Computed values

crystal; space group; method; remark; result
Ta₄ZnB; P4/mcc; r2SCAN; -; "cell volume V (12 atoms) 180.5 Å³; volume per atom 15.04 Å³"
YLuO₃; Pnma; r2SCAN+D3(BJ); -; "unit-cell volume (20 atoms) 267.0 Å³; volume per atom 13.35 Å³"
Ga2GeO5; Imm2; r2SCAN; -; cell volume V (16 atoms) 170.9 Å³
fluorite CdF₂; Fm3̄m; AFQMC; -; "cell volume 155.4 Å³; number of formula units Z 4"
Ni₃CuSn₃; Cm; PBEsol; -; volume of the conventional unit cell (14 atoms) 224.8 Å³
Mn(OH)₃·H₂O; P2₁; r2SCAN+U+rVV10; -; "volume of the conventional unit cell (Z = 2) 145.6 Å³; volume per atom 7.280 Å³"
GdYBi; I4/mmm; r2SCAN; -; "conventional cell volume 359.6 Å³; number of formula units Z 4; volume per atom 29.97 Å³"
GeBiTe₃; P3̄1m; r2SCAN+D3(BJ); -; "volume of the unit cell 340.8 Å³; number of atoms in the cell 10; volume per atom 34.08 Å³"
alpha-quartz SiO₂; P3₁21; PBEsol; -; cell volume V (Z = 3) 108.8 Å³
HfTiAg; P4/nmm; MACE-MPA-0 (machine-learned potential); -; volume of the unit cell (Z = 2) 113.0 Å³
CsCl-type AgLa; Pm-3m; PET-MAD-S 1.6 (machine-learned potential); -; "cell volume 54.69 Å³; number of formula units Z 1; volume per atom 27.35 Å³"
NbSe₃; P2₁/m; vdW-DF-cx; -; "cell volume 508.1 Å³; number of formula units Z 6"
MoSeTe; P6̄m2; PET-MAD-S 1.6+D3(BJ) (machine-learned potential); -; "volume of the conventional unit cell 137.4 Å³; number of atoms in the cell 6; volume per atom 22.90 Å³"
GaTe; R3̄m; r2SCAN+D3(BJ); -; "unit cell volume (hexagonal axes) 364.7 Å³; number of formula units Z 6"
LaPdPt₄; F4̄3m; r2SCAN; -; "unit cell volume 437.5 Å³; number of atoms in the cell 24"
Cs₂SiClBr₅; I4mm; r2SCAN; -; unit cell volume (Z = 2) 613.6 Å³
rock-salt SnS; Fm3̄m; rVV10; -; "volume of the conventional unit cell 204.4 Å³; number of atoms in the cell 8"
TaPt₂Cu; I4/mmm; LDA; -; "volume of the conventional unit cell (8 atoms) 113.9 Å³; volume per atom 14.24 Å³"
PtCrO₂; R3̄m; SevenNet-l3i5 (machine-learned potential); not the ground state; "conventional cell volume (hexagonal axes) 140.8 Å³; number of formula units Z 3; volume per atom 11.74 Å³"
Fe2CoPdB2; Pma2; PBEsol; -; "unit cell volume (Z = 2) 112.8 Å³; volume per atom 9.398 Å³"
shandite-type Pd₃Pb₂S₂; -; r2SCAN; -; "unit cell volume (hexagonal axes) 437.4 Å³; number of formula units Z 3"
1T-SnSe₂; P3̄m1; LDA; -; "unit cell volume 73.59 Å³; number of formula units Z 1; volume per atom 24.53 Å³"
ordered Sr₀.₅Ca₀.₅TiF₆; R3̄m; r2SCAN+D3(BJ)-ATM; -; "volume of the conventional unit cell (hexagonal axes, 48 atoms) 592.2 Å³; volume per atom 12.34 Å³"
Au2Ge3Si2; Pmma; r2SCAN; -; "cell volume V 290.6 Å³; number of atoms in the cell 14"